Computed values

Task: estimate the r²SCAN result for Al72O71N24Se (Cm).
Answer: cell volume 3074 Å³ and number of atoms in the cell 336

Task: estimate the r2SCAN+rVV10 result for inverse trirutile Mn$_2$TeO$_6$ (P4$_2$/mnm).
Answer: volume of the conventional unit cell 192.8 Å³ and number of formula units Z 2

Task: estimate the MACE-MPA-0 (machine-learned potential) result for LiBC (P6$_3$/mmc).
Answer: cell volume V 46.03 Å³ and number of atoms in the cell 6

Task: estimate the PBEsol result for LuSeO$_3$F (P$\bar{1}$).
Answer: cell volume V 184.0 Å³ and number of atoms in the cell 12

Task: estimate the r²SCAN result for PtY$_2$GeSi (C2/m).
Answer: conventional cell volume (20 atoms) 407.0 Å³

Task: estimate the HSE06 result for Au$_2$Se (Pn$\bar{3}$m).
Answer: volume of the unit cell (Z = 2) 172.3 Å³

Q: What does PBEsol give for La$_2$BaO$_4$ (Fd$\bar{3}$m)?
A: The unit-cell volume (Z = 8) is 1123 Å³ and the volume per atom is 20.05 Å³.

Q: What does PBEsol give for Nb3Ru (Fm-3m)?
A: The volume of the conventional unit cell (16 atoms) is 259.4 Å³.